First-principles data

With r²SCAN, we obtain for Ga<sub>2</sub>Zr<sub>3</sub>Mg (No. 51) a volume of the unit cell (12 atoms) of 233.8 Å³.

Calculations on Sn<sub>2</sub>MnBiSe<sub>5</sub> (No. 36) with r²SCAN+rVV10 yield a conventional cell volume (Z = 4) of 965.5 Å³ and a volume per atom of 26.82 Å³.

With PBE, we obtain for BiTlTe<sub>2</sub> (No. 166) a unit cell volume (hexagonal axes, Z = 3) of 435.7 Å³.

Calculations on Mn<sub>3</sub>Ge (No. 221) with PET-OMat-S (machine-learned potential) yield a unit cell volume (Z = 1) of 48.88 Å³.

Calculations on ZnLi<sub>2</sub>I<sub>4</sub> (No. 82) with r²SCANh yield a volume of the conventional unit cell (Z = 2) of 493.2 Å³.

With r²SCAN, we obtain for Sr9In4N (I4/m) a unit cell volume of 1018 Å³, a number of formula units Z of 2 and a volume per atom of 36.34 Å³.

With r²SCAN, we obtain for Al<sub>6</sub>Cu<sub>3</sub>Co (No. 156) a conventional cell volume (Z = 1) of 141.8 Å³.

Calculations on Ru<sub>2</sub>CoO<sub>6</sub> (No. 162) with r²SCAN+U yield a conventional cell volume of 95.85 Å³ and a number of formula units Z of 1.

Calculations on Zn<sub>2</sub>Ni<sub>3</sub> (No. 139) with r²SCAN yield a volume of the unit cell (Z = 2) of 113.5 Å³ and a volume per atom of 11.35 Å³.

Calculations on Hf<sub>2</sub>PbCaO<sub>6</sub> (No. 123) with MACE-MPA-0 (machine-learned potential) yield a unit-cell volume (10 atoms) of 140.9 Å³ and a volume per atom of 14.09 Å³.

With HSE06, we obtain for Sr2PdPtPb6 (Amm2) a volume of the unit cell (Z = 2) of 584.4 Å³ and a volume per atom of 29.22 Å³.

With LDA, we obtain for 6H-ZnS (No. 186) a unit-cell volume (12 atoms) of 224.1 Å³.